| Crystal | Space group | Functional | Remark | Result |
|---|---|---|---|---|
| Pb(SCN)2 | C2/m | r2SCAN+rVV10 | - | volume of the conventional unit cell (14 atoms) 271.5 Å³; volume per atom 19.39 Å³ |
| CoTi2S3 | P6322 | PBEsol | not the ground state | volume of the conventional unit cell 168.7 Å³; number of formula units Z 2 |
| VGe2 | P6222 | r²SCAN | - | volume of the conventional unit cell (Z = 3) 130.1 Å³; volume per atom 14.46 Å³ |
| AgSbO4H2 | C2/m | rev-vdW-DF2 | - | volume of the conventional unit cell 191.5 Å³; number of formula units Z 2 |
| AuCsAs | Cmce | r²SCAN | - | volume of the conventional unit cell (24 atoms) 803.3 Å³ |
| TiV2C2 | Immm | HSE06 | - | volume of the conventional unit cell (10 atoms) 108.1 Å³; volume per atom 10.81 Å³ |
| Cd2TeSe | P-4m2 | r2SCAN+rVV10 | - | volume of the conventional unit cell 125.6 Å³; number of atoms in the cell 4 |
| Ag3PdHf2 | P4mm | MACE-MPA-0 (machine-learned potential) | - | volume of the conventional unit cell (Z = 1) 110.1 Å³ |
| Al2Ni2TaGe | I4/mmm | PBEsol | - | volume of the conventional unit cell (24 atoms) 317.6 Å³ |
| B2Al3In3Sb4As4 | C2 | r²SCAN | - | volume of the conventional unit cell (32 atoms) 805.6 Å³ |
| LiCaLaWO6 | P-1 | r²SCAN | - | volume of the conventional unit cell 243.8 Å³; number of formula units Z 2 |
| Ag2RuBr6 | R-3 | r2SCAN+rVV10 | - | volume of the conventional unit cell (hexagonal axes) 703.7 Å³; number of formula units Z 3 |
| Mn2Sc2O7 | Fd-3m | r²SCAN | - | volume of the conventional unit cell 878.2 Å³; number of atoms in the cell 88 |
| BaLa9Ge2S8 | R-3m | r²SCAN | - | volume of the conventional unit cell (hexagonal axes, Z = 12) 6554 Å³ |
| AuAgTa10 | C2/m | r2SCAN-L | - | volume of the conventional unit cell 432.3 Å³; number of formula units Z 2 |
| Ti3SrBa2O9 | Cm | rigid-ion Morse (force field) | doubtful | volume of the conventional unit cell (Z = 2) 377.2 Å³ |
| MnBa2TeO6 | Fm-3m | HSE06 | not the ground state | volume of the conventional unit cell (40 atoms) 555.4 Å³ |
| HgMg3Te4 | I-42m | r²SCAN | - | volume of the conventional unit cell 546.7 Å³; number of formula units Z 2 |
| ReNaN2 | R3m | r²SCAN | - | volume of the conventional unit cell (hexagonal axes) 126.0 Å³; number of formula units Z 3; volume per atom 10.50 Å³ |
| Ga4Sc3Ge2 | P-62m | PBEsol | - | volume of the conventional unit cell (Z = 1) 157.1 Å³ |
| Ta10Ge3Si3 | Fmm2 | PBE | - | volume of the conventional unit cell 1050 Å³; number of formula units Z 4; volume per atom 16.41 Å³ |
| GeSSe | P3m1 | PBE+D3(BJ) | - | volume of the conventional unit cell (3 atoms) 62.01 Å³; volume per atom 20.67 Å³ |
| AlIn2Te4 | I-4 | MS-B86bl | - | volume of the conventional unit cell 529.5 Å³; number of formula units Z 2 |
| CuScSe2 | R-3m | r²SCAN | - | volume of the conventional unit cell (hexagonal axes) 301.3 Å³; number of formula units Z 3 |
| GaBaAs2 | C2/c | r2SCAN+rVV10 | - | volume of the conventional unit cell 1766 Å³; number of formula units Z 16 |
| ZnAg2Cl4 | Aem2 | GFN1-xTB (tight binding) | - | volume of the conventional unit cell (28 atoms) 749.2 Å³ |
| In12Au7Ba2 | P-6 | r²SCAN | - | volume of the conventional unit cell 506.1 Å³; number of atoms in the cell 21; volume per atom 24.10 Å³ |
| SnSiO4 | I41/a | AM05 | - | volume of the conventional unit cell (24 atoms) 238.3 Å³; volume per atom 9.930 Å³ |
| Zn2CdSe3 | Cc | Stillinger-Weber (force field) | - | volume of the conventional unit cell 583.3 Å³; number of atoms in the cell 24 |
| RbNaMg2As2 | P4mm | HSE06 | - | volume of the conventional unit cell 163.0 Å³; number of formula units Z 1; volume per atom 27.17 Å³ |
| MgSiO3 | R3c | rigid-ion Morse (force field) | - | volume of the conventional unit cell (hexagonal axes, 30 atoms) 266.9 Å³ |
| cubic BAs | F-43m | SCAN+rVV10 | - | volume of the conventional unit cell (8 atoms) 108.8 Å³ |